FeMn2Si [P4/mmm] | PBEsol | conventional cell volume 42.51 Å³ | number of atoms in the cell 4
CuFePtZn [I-4m2] | MACE-MPA-0 (machine-learned potential) | unit cell volume (Z = 2) 108.4 Å³
LiSi8 [R3m] | r2SCAN | volume of the conventional unit cell (hexagonal axes, Z = 3) 497.6 Å³
L12 Cu3Pd | PET-OMat (a learned potential that was trained on PBE), at its own relaxed structure and not DFT's | cell volume 51.08 Å³ | number of atoms in the cell 4
O6PbSr2Ti [Fm-3m] | PBE | volume of the unit cell 549.6 Å³ | number of atoms in the cell 40
AuCa2Pt [P4/mmm] | PBEsol | unit cell volume (Z = 1) 86.11 Å³
C2TaZr3 [C2/m] | r2SCAN | unit-cell volume (Z = 4) 391.3 Å³
AgAsSe2 [R3m] | HSE06 | volume of the conventional unit cell (hexagonal axes, 12 atoms) 259.9 Å³ | volume per atom 21.66 Å³
NiRh2Ta [P4/mmm] | optB88-vdW | volume of the unit cell 56.25 Å³ | number of formula units Z 1
Hf2OSi [P6_3/mmc] | LDA | volume of the unit cell (8 atoms) 111.2 Å³
Ge3O8Sn [P3_221] | r2SCAN | conventional cell volume (36 atoms) 518.4 Å³ | volume per atom 14.40 Å³
SbSe4Sn2 [Fdd2] | r2SCAN | cell volume V 1603 Å³ | number of formula units Z 8
Al4Co2Ti [Cm] | r2SCAN | conventional cell volume (14 atoms) 186.0 Å³
Mn2PdSc3 [P4/mmm] | PBEsol | cell volume 97.95 Å³ | number of formula units Z 1
CaNb2S6 [C2/m] | MACE-MPA-0 (machine-learned potential) | cell volume (18 atoms) 443.1 Å³ | volume per atom 24.62 Å³
wulfenite (PbMoO4) [I41/a] | r2SCAN | volume of the unit cell 359.2 Å³ | number of atoms in the cell 24
Al2Pd9Zn [P4/mmm] | r2SCAN | unit cell volume 174.2 Å³ | number of formula units Z 1
Bi2TeS2 [R3m] | r2SCANh | unit cell volume (hexagonal axes, Z = 3) 448.4 Å³
AlTiZn2 [P4/mmm] | HSE06 | volume of the conventional unit cell 60.06 Å³ | number of atoms in the cell 4
Co2Ga3Mn [P4/mmm] | LDA | volume of the unit cell 69.55 Å³ | number of atoms in the cell 6 | volume per atom 11.59 Å³
TiNiSi-type LaPtSn | r2SCAN+rVV10 | volume of the unit cell 286.0 Å³ | number of formula units Z 4
U2Nb [P6/mmm] | LDA+SOC | unit-cell volume 54.72 Å³ | number of formula units Z 1 | volume per atom 18.24 Å³
Hg2CdSeS2 [Imm2] | HSE06 | unit cell volume 323.0 Å³ | number of formula units Z 2
MnO [R-3m] | r2SCAN+U | cell volume (hexagonal axes, Z = 18) 395.6 Å³ | volume per atom 10.99 Å³